Calculated properties

With r2SCAN, we obtain for La3Au2Zn2Si4 (Immm) an energy above hull of 3 meV/atom, a cohesive energy of 4.43 eV/atom, a states at Fermi level of 0.40 per eV per atom, an unenhanced Sommerfeld coefficient of 10.3 mJ/(mol K²), a density of 7.53 g/cm³ and a formation energy with spin-orbit coupling of -0.790 eV/atom.

Calculations on Ac$_{5}$O$_{12}$Zr$_{2}$ (C2/m, #12) with r2SCAN yield an energy above hull of 50 meV/atom, a cohesive energy of 6.89 eV/atom, a states at Fermi level of 0.42 per eV per atom, an unenhanced Sommerfeld coefficient of 18.8 mJ/(mol K²), a density of 7.56 g/cm³ and a formation energy with spin-orbit coupling of -3.570 eV/atom.

Calculations on C49 TiSi2 (Cmcm) with a learned potential, harmonic, at constant volume, without any electrons' part, on a structure that the potential relaxed and DFT didn't yield a harmonic heat capacity at 298 K by a learned potential of 63.0 J/(mol K). Experimentally, TiSi2 (Fddd) has a heat capacity of 65.5 J/(mol K) (298.15 K).

With r2SCAN, we obtain for O$_{6}$RuSr$_{4}$ (R-3c, #167) a vibrational entropy (50 K) of 18 J/(mol K), a vibrational entropy (100 K) of 70 J/(mol K), a vibrational entropy (200 K) of 178 J/(mol K), a vibrational entropy (298 K) of 264 J/(mol K), a vibrational entropy (600 K) of 439 J/(mol K) and a vibrational entropy (1000 K) of 575 J/(mol K).

Calculations on AgCuHgS$_{4}$Sn (I-4, #82) with r2SCAN yield a vibrational entropy (50 K) of 60.8 J/(mol K), a vibrational entropy (100 K) of 128.8 J/(mol K), a vibrational entropy (200 K) of 232.0 J/(mol K), a vibrational entropy (298 K) of 303.2 J/(mol K), a vibrational entropy (600 K) of 437.6 J/(mol K) and a vibrational entropy (1000 K) of 538.4 J/(mol K).

With r2SCAN+rVV10, we obtain for U3TiSb5 (P63/mcm) an energy above hull of 0.0 meV/atom, a cohesive energy of 4.78 eV/atom, a states at Fermi level of 0.66 per eV per atom, an unenhanced Sommerfeld coefficient of 13.95 mJ/(mol K²), a density of 10.04 g/cm³ and a formation energy with spin-orbit coupling of -0.672 eV/atom.

Calculations on GeNiTa$_{2}$ (P2$_{1}$/m, #11) with r2SCAN yield an energy above hull of 64 meV/atom, a cohesive energy of 6.46 eV/atom, a states at Fermi level of 0.69 per eV per atom, an unenhanced Sommerfeld coefficient of 6.52 mJ/(mol K²), a density of 13.41 g/cm³ and a formation energy with spin-orbit coupling of -0.348 eV/atom.

Calculations on amorphous Zr57Al32Nb11 oxide with r2SCAN+rVV10 (remark: a learned potential made the glass) yield a vibrational entropy at 300 K of 2.04 k_B per atom and a zero-point energy of 75.4 meV/atom.

With r2SCAN, we obtain for Au$_{4}$CaZn$_{2}$ (I4/mmm, #139) an energy above hull of 0.0 meV/atom, a cohesive energy of 3.17 eV/atom, a states at Fermi level of 0.29 per eV per atom, an unenhanced Sommerfeld coefficient of 4.83 mJ/(mol K²), a density of 12.46 g/cm³ and a formation energy with spin-orbit coupling of -0.503 eV/atom.

Calculations on Al$_{2}$SnTa$_{5}$ (Fmmm, #69) with r2SCAN yield an energy above hull of 31 meV/atom, a cohesive energy of 6.49 eV/atom, a states at Fermi level of 0.65 per eV per atom, an unenhanced Sommerfeld coefficient of 12.24 mJ/(mol K²), a density of 12.72 g/cm³ and a formation energy with spin-orbit coupling of -0.223 eV/atom.

With r2SCAN, we obtain for Cm$_{3}$AsS$_{2}$ (Immm, #71) an energy above hull of 0.0 meV/atom, a cohesive energy of 5.34 eV/atom, a states at Fermi level of 0.44 per eV per atom, an unenhanced Sommerfeld coefficient of 1.25 ×10⁻⁴ k_B/K per atom, a density of 10.3 g/cm³ and a net moment of 0.00 μB per formula unit.

With r2SCAN, we obtain for Mo$_{2}$Nb$_{3}$W$_{2}$ (R-3m, #166) an energy above hull of 15 meV/atom, a cohesive energy of 6.73 eV/atom, a states at Fermi level of 0.47 per eV per atom, an unenhanced Sommerfeld coefficient of 7.70 mJ/(mol K²), a density of 12.02 g/cm³ and a formation energy with spin-orbit coupling of -0.081 eV/atom.

Calculations on Ba$_{2}$PbPuS$_{5}$ (Cmc2$_{1}$, #36) with r2SCAN+rVV10 yield an energy above hull of 69 meV/atom, a cohesive energy of 4.76 eV/atom, a states at Fermi level of 0.19 per eV per atom, an unenhanced Sommerfeld coefficient of 4.14 mJ/(mol K²), a density of 5.87 g/cm³ and a formation energy with spin-orbit coupling of -1.786 eV/atom.

Calculations on Mg$_{9}$Rh$_{2}$Y$_{3}$ (Immm, #71) with r2SCAN yield an energy above hull of 98 meV/atom, a cohesive energy of 2.98 eV/atom, a states at Fermi level of 0.69 per eV per atom, an unenhanced Sommerfeld coefficient of 22.7 mJ/(mol K²) and a density of 3.63 g/cm³.

With r2SCAN, we obtain for KO$_{4}$PaRb (I4mm, #107) an energy above hull of 99 meV/atom, a cohesive energy of 5.42 eV/atom, a states at Fermi level of 0.22 per eV per atom, an unenhanced Sommerfeld coefficient of 3.64 mJ/(mol K²), a density of 5.21 g/cm³ and a formation energy with spin-orbit coupling of -2.702 eV/atom.

With r2SCAN+rVV10, we obtain for Sn$_{0.73}$In$_{0.27}$O$_{1.865}$ glass (remark: a learned potential made the glass) a vibrational entropy at 300 K of 2.44 k_B per atom and a zero-point energy of 66.9 meV/atom.

With r2SCAN, we obtain for Ti2WZn (Fm-3m) an energy above hull of 78 meV/atom, a cohesive energy of 4.79 eV/atom, a states at Fermi level of 0.94 per eV per atom, an unenhanced Sommerfeld coefficient of 8.84 mJ/(mol K²), a density of 9.21 g/cm³ and a formation energy with spin-orbit coupling of -0.070 eV/atom.

With r2SCAN, we obtain for Cu$_{2}$GaMnSe$_{4}$ (I-4, #82) an isochoric heat capacity (50 K) of 68.8 J/(mol K), an isochoric heat capacity (100 K) of 133.6 J/(mol K), an isochoric heat capacity (200 K) of 177.6 J/(mol K), an isochoric heat capacity (298 K) of 189.6 J/(mol K), an isochoric heat capacity (600 K) of 196.8 J/(mol K) and an isochoric heat capacity (1000 K) of 198.4 J/(mol K).

With r2SCAN, we obtain for CuNbSi$_{2}$ (P4/nmm, #129) an energy above hull of 0.0 meV/atom, a cohesive energy of 5.37 eV/atom, a states at Fermi level of 0.15 per eV per atom, an unenhanced Sommerfeld coefficient of 1.44 mJ/(mol K²) and a density of 6.32 g/cm³.

With r2SCAN, we obtain for BHfRh$_{2}$Ru (P4/mmm, #123) an energy above hull of 66 meV/atom, a cohesive energy of 6.66 eV/atom, a states at Fermi level of 0.61 per eV per atom, an unenhanced Sommerfeld coefficient of 7.20 mJ/(mol K²), a density of 12.03 g/cm³ and a formation energy with spin-orbit coupling of -0.709 eV/atom.

With r2SCAN, we obtain for Ca$_{2}$NbPt$_{3}$Si$_{4}$ (P-4m2, #115) an energy above hull of 68 meV/atom, a cohesive energy of 5.52 eV/atom, a states at Fermi level of 0.40 per eV per atom, an unenhanced Sommerfeld coefficient of 9.4 mJ/(mol K²), a density of 8.05 g/cm³ and a formation energy with spin-orbit coupling of -0.886 eV/atom.

Calculations on Ca$_{4}$Ir$_{6}$O$_{19}$ (I23, #197) with r2SCAN yield an energy above hull of 36 meV/atom, a cohesive energy of 5.15 eV/atom, a states at Fermi level of 0.19 per eV per atom, an unenhanced Sommerfeld coefficient of 13.1 mJ/(mol K²), a density of 7.19 g/cm³ and a formation energy with spin-orbit coupling of -1.548 eV/atom.

With r2SCAN, we obtain for InPd$_{4}$Ti$_{5}$ (Pmmm, #47) an energy above hull of 52 meV/atom, a cohesive energy of 4.69 eV/atom, a states at Fermi level of 0.77 per eV per atom, an unenhanced Sommerfeld coefficient of 18.3 mJ/(mol K²) and a density of 8.01 g/cm³.

With PBEsol+DMFT, we obtain for Hf$_{2}$N$_{2}$Ti (C2/m, #12) an electronic heat capacity coefficient γ of 5.160 mJ/(mol K²).